## La<sub>3</sub>BiO<sub>7</sub> (#63), (011) surface plane
r2SCAN results
surface energy γ: 0.80 J m-2

## Sc<sub>2</sub>LiGa (#139)
r2SCAN results
density of states within about 0.4 eV of the Fermi energy: 0.746 states/eV per atom
highest zone-center phonon frequency of the computed cell: 371.7 cm^-1

## Pb<sub>2</sub>Se<sub>3</sub> (#166)
LDA results
wavenumber of the lowest-lying optical phonon at the Brillouin zone centre (negative if imaginary): 45.77 cm^-1

## TiPt<sub>4</sub>S<sub>4</sub>Se<sub>6</sub> (#156), neutral point defect Pt<sub>Se</sub> (site 3 of 6), cell size N<sub>atoms</sub> = 45
vdW-DF-cx results
density of states within about 0.4 eV of the Fermi energy: 0.232 states/eV per atom